Ba2Ca(BO3)2 in C2/m, at 300 K by r2SCAN => 100 × F_cubic/F_harmonic at classical thermal displacements 14, percent 4-phonon contribution to τ⁻¹ of heat-carrying phonons 13, off-diagonal contribution to lattice thermal conductivity in percent 10
wurtzite-stannite Cu2ZnGeS4 in Pmn21, H_i by r²SCAN with HSE06 band edges => charge-state transition level (-/+) referenced to the VBM 1.08 eV, charge-state transition level (-/+) under the CBM 0.69 eV
In3NpBr6 in P21/c by r²SCAN+U => saturation magnetic polarisation Js 0.13 T
C24H30Dy2O18P6 in P-1 by r²SCAN+rVV10 shifted to the HSE06 gap => refractive index (589 nm, 28° from c) 1.62, refractive index at 589 nm in a direction 54° from the b axis 1.72, index of refraction at 589 nm along another principal axis inclined at 54° to b 1.83
ordered NiGe0.75Si0.25 in P21/m by PBEsol => temperature coefficient of resistivity at room temperature 0.37 % per K, electrical resistivity at 77 K 1.5 micro-ohm cm, resistivity of a 8 nm nanowire along the most favorable of the three axes at room temperature 19 micro-ohm cm, current-weighted carrier mean free path ℓ (300 K) 13 nm, Drude lifetime τD at room temperature 18 fs, electronic thermal conductivity from the Wiedemann–Franz law at room temperature 69 W/m·K
TlUOBr4 in C2/m by r²SCAN+rVV10 => mean atomic volume 30 Å³/atom
MnAuSe4 in P2/m by r2SCAN => net magnetization 0.7 μB per atom
CrB-type SrGe, (001)-oriented surface, 14.5 Å film by vdW-DF3-opt2 (remark: doubtful) => work function φ 3.1 eV
CaPdAu2Ga4 in R-3m by r2SCAN => spectral extent of optical hyperbolicity 0.24 eV, average interband ε₂ between 800 and 2500 nm 26
film of Mo(100) [Im-3m] on PtS(101) [P42/mmc] by r²SCAN+rVV10 with HSE06 band edges (remark: this method failed a lab check: a barrier's change between two metals on one substrate) => Schottky barrier Φn 0.86 eV, Schottky barrier Φp 0.70 eV
Ag3In in I4/mmm by r2SCAN => L* value 91, CIELAB a* 1, colour coordinate b* 6, CIELAB chroma C* 6
Zr2ON2 in P1 by r2SCAN => distance between the nearest zirconium and nitrogen atoms 2.07 Å, distance between the nearest zirconium and oxygen atoms 2.10 Å
BaNiO2 in Cmcm, +1.6% biaxial strain in the (100) plane by r2SCAN => calculated minimum direct band gap 0.958 eV
film of Pd(111) [Fm-3m] on FeBO3(0001) [R-3c] by r²SCAN+rVV10 with HSE06 band edges (remark: this method failed a lab check: a barrier's change between two metals on one substrate) => Schottky barrier Φn 1.02 eV, Schottky barrier Φp 2.72 eV
Fe3GaAl2 in Pmmm by r2SCAN => calculated electronic band gap 0.0 eV
Sr2Ca6Mn8O23 in Pmm2 by r²SCAN+U => DOS at the Fermi level 0.070 per eV per atom
LiYCdBr6 in P-31c by HSE06 => calculated direct band gap 4.49 eV, calculated band gap including spin-orbit coupling 4.39 eV
Pr2Fe2O3Te2 in I4/mmm by r2SCAN => rigidity modulus 43 GPa, Young's modulus (Y) 109 GPa
Fm-3m Co2MnSi(111) on R-3m CdCl2(0001) by r²SCAN+rVV10 with HSE06 band edges (remark: this method failed a lab check: a barrier's change between two metals on one substrate) => Schottky barrier Φn 0.0411 eV, Schottky barrier Φp 4.82 eV
Ta2V3C4 in C2/m, interstitial O by r2SCAN => binding energy (BE) of one additional O atom 3.28 eV, relaxation volume of one O interstitial 4.2 Å3, M_tot(host cell + one O atom) − M_tot(host cell) 0.00 Bohr magnetons
V2CoPd in P4/mmm by r²SCAN+SOC => orbital magnetic moment of vanadium with spins along [1 −1 0] -0.003 Bohr magnetons, orbital magnetic moment of cobalt with spins along [1 −1 0] 0.038 Bohr magnetons, orbital magnetic moment of palladium with spins along [1 −1 0] 0.007 Bohr magnetons, vanadium orbital moment m_orb for S ∥ c -0.010 Bohr magnetons, cobalt orbital moment m_orb for S ∥ c 0.049 Bohr magnetons, palladium orbital moment m_orb for S ∥ c 0.002 Bohr magnetons
ReP4 in Pbca by r2SCAN => Bader volume averaged over Re sites 15.9 Å3, Bader volume averaged over P sites 15.7 Å3
ZnHf(SO4)3 in R3c by r2SCAN => distance between the nearest sulfur and oxygen atoms 1.44 Å, distance between the nearest hafnium and oxygen atoms 2.05 Å, distance between the nearest zinc and oxygen atoms 2.05 Å
Tl3ScF6 in Fm-3m by r2SCAN => DOS effective mass md* of the conduction band 2.0 m_e, electron effective density of states (Nc) at room temperature 7e+19 cm^-3, energy separation to the next conduction band 0.74 eV, hole effective mass mp* 1.5 m_e, DOS effective mass m*_DOS (holes) 3.7 m_e, valence band effective density of states Nv at room temperature 1.8e+20 cm^-3
Tl2MgVCl6 in P21/c by r²SCAN+U => electric field gradient Vzz at V 0.083 ×10²¹ V/m², EFG asymmetry parameter η at the V site 0.31, size of the V NMR quadrupolar coupling CQ 0.104 MHz, highest nuclear quadrupole resonance frequency of vanadium 0.022 MHz
W(110) [Im-3m]/Pd2Si(10-10) [P-62m] stack by r²SCAN+rVV10 => work of separation W_sep 4.36 J/m2, shortest nearest-neighbor distance across the interface 2.45 Å
PbGe4O9 in C2 by r2SCAN (remark: doubtful) => orientationally averaged effective hole mass (harmonic average) 2.991 m_e
CuBC4N4 in P-43m, holes by HSE06+SOC (remark: The holes are so heavy that they may hop rather than move in bands, which the calculation assumes) => Seebeck coefficient (1e+18 cm⁻³ doping, 300 K) 806 μV/K, Seebeck coefficient (1e+19 cm⁻³ doping, 300 K) 607 μV/K, Seebeck coefficient (1e+20 cm⁻³ doping, 300 K) 409 μV/K, Seebeck coefficient (1e+21 cm⁻³ doping, 300 K) 214 μV/K
PdPt3Sb8 in R-3 by r2SCAN => DOS at the Fermi level 0.13 per eV per atom
Sc3ZnO in Pm-3m, (100) surface by r2SCAN => surface energy γ 1.4 J/m2
Li3PuSb2 in P-3m1 by r2SCAN => mean atomic volume 22 Å³/atom
ZrSe2 in P-3m1 by HSE06 => calculated monolayer energy gap 1.18 eV